Calculations on TiMnRhPt (F-43m) with r2SCAN yield a Fermi-level DOS projected onto Ti 3d orbitals (per eV per Ti atom) of 1.08, a Fermi-level DOS projected onto Mn 3d orbitals (per eV per Mn atom) of 0.21, a Fermi-level DOS projected onto Rh 4d orbitals (per eV per Rh atom) of 0.61 and a Fermi-level DOS projected onto Pt 5d orbitals (per eV per Pt atom) of 0.43.